Simulation summary

compound & space group & functional & width of the spectral range with hyperbolic behavior [eV] & chroma & perceptual lightness L* & CIELAB a* & b* color value (+ yellow, − blue) & smallest principal value of ħω_p [eV] \\
\hline
TiNbCu & P4/nmm & r²SCAN & 0.00 & 4 & 81 & 4 & 2 & 3.66 \\